HSEsol gives Cu3 Se2 Ta1 Te2 [Cmm2] a conventional cell volume (16 atoms) of 387.0 Å³ and a volume per atom of 24.19 Å³.
PET-OMATPES (a learned potential that was trained on r²SCAN), at its own relaxed structure and not DFT's gives C15 ZrMo2 [Fd-3m] a conventional cell volume (24 atoms) of 439.2 Å³.
r²SCAN gives Ag5BiF8 [C2/m] a conventional cell volume (28 atoms) of 453.1 Å³.
optB88-vdW predicts that Ge3 S4 Se2 [P-3m1] has a conventional cell volume (Z = 1) of 193.6 Å³.